compound & symmetry & method & result \\
\hline
Sc$_{5}$Ga$_{3}$ & No. 166 & DFT-r2SCAN & unit cell volume (hexagonal axes) 486.7 Å³; number of atoms in the cell 24 \\
Sr$_{3}$Zn$_{2}$P$_{4}$ & No. 12 & DFT-PBEsol & conventional cell volume 397.8 Å³; number of formula units Z 2; volume per atom 22.10 Å³ \\